{"compound": "YWN3", "space_group": "R3c", "system": "at 600 K", "method": "r2SCAN meta-GGA", "frequency below which heat is carried (50%) [cm-1]": 69, "frequency below which heat is carried (90%) [cm-1]": 297}
{"compound": "barium lanthanum bismuth oxide (Ba2LaBiO6)", "space_group": "C2/m", "system": "hole carriers", "method": "HSE06 + spin-orbit coupling", "highest power factor over relaxation time (300 K) [×10¹⁰ W/(m K² s)]": 28, "highest power factor over relaxation time (600 K) [×10¹⁰ W/(m K² s)]": 46, "highest power factor over relaxation time (900 K) [×10¹⁰ W/(m K² s)]": 54}